Computed values

compound, symmetry, method, result
LaCuGa11, C2/m, DFT (r2SCAN), mean La Bader volume 23.6 Å3; mean Cu Bader volume 14.0 Å3; mean Ga Bader volume 18.1 Å3
ScNiZn, Cmcm, DFT (r2SCAN), mean Sc Bader volume 11.4 Å3; mean Ni Bader volume 18.6 Å3; mean Zn Bader volume 15.8 Å3
Zr4PdPt3, Pm, DFT (r2SCAN), mean Zr Bader volume 13.8 Å3; mean Pd Bader volume 22.3 Å3; mean Pt Bader volume 25.1 Å3
NaLi2TcO4, I-42m, DFT (r2SCAN), mean Na Bader volume 8.3 Å3; mean Li Bader volume 3.1 Å3; mean Tc Bader volume 12.2 Å3; mean O Bader volume 16.6 Å3
Ca6Pd2Al, Immm, DFT (r2SCAN), mean Ca Bader volume 19.1 Å3; mean Pd Bader volume 46.5 Å3; mean Al Bader volume 54.2 Å3
ZrIrSn, P-62m, DFT (r2SCAN), mean Zr Bader volume 14.0 Å3; mean Ir Bader volume 24.6 Å3; mean Sn Bader volume 19.2 Å3
Sr2Zn5Sn, Cmcm, DFT (r2SCAN), mean Sr Bader volume 19.4 Å3; mean Zn Bader volume 20.7 Å3; mean Sn Bader volume 37.4 Å3
C15H15NO, P2_1, r²SCAN+rVV10, mean C Bader volume 10.6 Å3; mean H Bader volume 6.1 Å3; mean O Bader volume 15.0 Å3; mean N Bader volume 13.9 Å3
K2ThBr2Cl4, I4/mmm, r²SCAN+rVV10, mean K Bader volume 25.1 Å3; mean Th Bader volume 19.8 Å3; mean Br Bader volume 40.9 Å3; mean Cl Bader volume 35.1 Å3
YSc2AlN, P4/mmm, DFT (r2SCAN), mean Y Bader volume 16.0 Å3; mean Sc Bader volume 12.6 Å3; mean Al Bader volume 37.1 Å3; mean N Bader volume 15.0 Å3
EuCoTeO6, P-31c, r²SCAN+U, mean Eu Bader volume 15.7 Å3; mean Co Bader volume 7.1 Å3; mean Te Bader volume 8.5 Å3; mean O Bader volume 13.2 Å3
SrIrSn2, P2_1/m, DFT (r2SCAN), mean Sr Bader volume 20.1 Å3; mean Ir Bader volume 28.2 Å3; mean Sn Bader volume 27.7 Å3
SrRuF6, P-1, DFT (r2SCAN), mean Sr Bader volume 16.6 Å3; mean Ru Bader volume 10.4 Å3; mean F Bader volume 12.6 Å3
Y3GaC3, Pmma, DFT (r2SCAN), mean Y Bader volume 15.9 Å3; mean Ga Bader volume 27.9 Å3; mean C Bader volume 16.2 Å3
La4AgGa3, P4/mmm, DFT (r2SCAN), mean La Bader volume 24.9 Å3; mean Ag Bader volume 28.8 Å3; mean Ga Bader volume 29.7 Å3
BaMg6, Pnma, DFT (r2SCAN), mean Ba Bader volume 31.7 Å3; mean Mg Bader volume 26.7 Å3